Simulation summary

1. Pd3CuO4 in No. 53, temperature: 300: HSE06 four-phonon scattering fraction for heat-carrying phonons at 300 K (BTE, HSE06) 6.5 %, κ-weighted median phonon MFP (HSE06, BTE, 300 K) 212.7 nm